CoNi2 in C2/m, monoclinic by r2SCAN meta-GGA -> formation enthalpy 0.07 eV atom⁻¹